Calculated properties

Q: What does r²SCAN give for Ag2HgGeS4 (space group I-42m, no. 121)?
A: The elastic constant (C11) is 73.2 GPa, the elastic constant (C12) is 54.9 GPa, the elastic constant (C13) is 53.9 GPa, the elastic constant (C33) is 77.0 GPa, the elastic constant (C44) is 19.8 GPa and the elastic constant (C66) is 25.8 GPa.

Q: What does r²SCAN give for ScRh6Si4 (space group P-6m2, no. 187)?
A: The elastic constant (C11) is 344 GPa, the elastic constant (C12) is 147 GPa, the elastic constant (C13) is 183 GPa, the elastic constant (C33) is 309 GPa and the elastic constant (C44) is 108 GPa.

Task: estimate the r²SCAN result for Rh2ZnAl8 (space group C2/m).
Answer: elastic constant (C11) 226 GPa, elastic constant (C12) 82.8 GPa, elastic constant (C13) 83.2 GPa, elastic constant (C22) 171 GPa, elastic constant (C23) 80.2 GPa and elastic constant (C33) 236 GPa

Q: What does r²SCAN+rVV10 give for Sr12Bi4PN3 (space group Im-3m, no. 229)?
A: The elastic constant (C11) is 102 GPa, the elastic constant (C12) is 15.7 GPa and the elastic constant (C44) is 31.5 GPa.